Calculated properties

crystal  symmetry  theory  T$_{lum}$ (film thickness 10 nm) [%]  width of the hyperbolic frequency range [eV]  absorptive part ε$_{2}$ of the interband dielectric function averaged from 800 to 2500 nm
orthorhombic Ca$_{3}$Ga$_{2}$Si$_{2}$ (calcium gallium silicide)  Immm  r2SCAN meta-GGA  28  0.62  9.2
Ca5PtAu2  Pbam  r2SCAN meta-GGA  43  0.00  34
orthorhombic Sr$_{2}$BiO$_{4}$ (strontium bismuth oxide)  Pbam  r2SCAN meta-GGA  87  0.47  0.00
rhombohedral MgInAs (magnesium indium arsenide)  R$\bar{3}$m  r2SCAN+rVV10  17  0.09  4.3
monoclinic Hf$_{5}$TaN$_{6}$ (hafnium tantalum nitride)  C2/m  r2SCAN meta-GGA  44  0.00  66